Calculations on cubic Al1 S8 Zr4 (space group F-43m, cubic) with r2SCAN+rVV10 yield a density of 3.89 g/cm³, an energy relative to the most stable decomposition products of 48 meV per atom, a cohesive energy of 5.72 eV/atom and a density of states at the Fermi level of 0.45 per eV per atom.

With r2SCAN+rVV10, we obtain for a ZrPtGe(001)/Ca₄Sb₂O(001) stack a shortest nearest-neighbour distance across the interface of 2.75 Å and an interfacial dipole of 1.24 eV.

Calculations on cubic In5 Pd1 S8 (space group F-43m, cubic) with r2SCAN meta-GGA yield a formation energy from the elements of -0.7 eV/atom.

With SCAN, we obtain for orthorhombic Cr1 O4 Sn1 (space group Cmmm, orthorhombic) a net magnetization of 0.3 Bohr magnetons per atom.

With r2SCAN + SOC, we obtain for CdZnTe2 (space group P-4m2) a Seebeck coefficient S (undoped, DOS scattering, 600 K) of -969 μV K⁻¹ and a Seebeck coefficient S (undoped, DOS scattering, 900 K) of -650 μV K⁻¹.

Calculations on orthorhombic As1 La1 N1 Ni2 (space group Cmcm, orthorhombic) with r2SCAN meta-GGA yield an average on-site force constant of La of 146 N/m, an average on-site force constant of Ni of 110 N/m, an average on-site force constant of As of 169 N/m and an average on-site force constant of N of 124 N/m.

Calculations on monoclinic Br6 Sr1 Zn2 (space group C2/c, monoclinic) with r2SCAN+rVV10 yield a n(Zn 3d) per atom summed over filled states of 10, an occupied Zn 3d band centre relative to the VBM of -5.50 eV, a n(Br 4p) per atom summed over filled states of 5.7 and an occupied Br 4p band centre relative to the VBM of -1.43 eV.

With r2SCAN meta-GGA, we obtain for orthorhombic Ba3 Pt4 Sn4 (space group Immm, orthorhombic) a formation energy from the elements of -0.8 eV/atom.

With vdW-DF-cx, we obtain for tetragonal Ca1 Cu2 In1 (space group P4/mmm, tetragonal) (remark: without LO-TO splitting) an ω_max(Γ) of 228 1/cm.

With r2SCAN meta-GGA, we obtain for Ta4NiIr (space group I422) (remark: metallic, and in good metals electrons carry most of the heat) a B/G of 2.92, a longitudinal wave velocity of 4.65 km s⁻¹, a transverse elastic wave velocity vt of 2.26 km s⁻¹, a mean acoustic wave velocity of 2.54 km s⁻¹, a θ_Debye of 297 K and a minimal lattice thermal conductivity (k_min) of 0.79 W/(m K).

Calculations on rhombohedral Cr1 Se3 Sn1 (space group R-3, rhombohedral) with r2SCAN meta-GGA yield a n(Cr 3d) per atom summed over filled states of 4.8, a DOS-weighted average of E − EF over occupied Cr 3d states of -2.55 eV, a n(Sn 5s) per atom summed over filled states of 1.7, a DOS-weighted average of E − EF over occupied Sn 5s states of -6.51 eV, a n(Sn 5p) per atom summed over filled states of 1.8 and a n(Se 4p) per atom summed over filled states of 4.5.

Calculations on tetragonal Al4 Au3 Sr1 (space group P4/mmm, tetragonal) with r2SCAN meta-GGA yield a Sr 4d projected DOS at the Fermi level (states/eV per Sr atom) of 0.46, an Au 5d projected DOS at the Fermi level (states/eV per Au atom) of 0.080 and an Al 3p projected DOS at the Fermi level (states/eV per Al atom) of 0.38.